First-principles data

Sc6Ga2CN (space group Fm-3m) was studied in r²SCAN, where its interband ε2 (0.5 eV) equals 0.00, its interband ε2 (0.75 eV) equals 0.27, its interband ε2 (1 eV) equals 7.3, its interband ε2 (1.25 eV) equals 13, its interband ε2 (1.5 eV) equals 18 and its interband ε2 (2 eV) equals 23.
monoclinic Ti3BTe (space group P2_1/m) was studied in r²SCAN, where its interband ε2 (0.5 eV) equals 61, its interband ε2 (0.75 eV) equals 39, its interband ε2 (1 eV) equals 28, its interband ε2 (1.25 eV) equals 25, its interband ε2 (1.5 eV) equals 24 and its interband ε2 (2 eV) equals 19.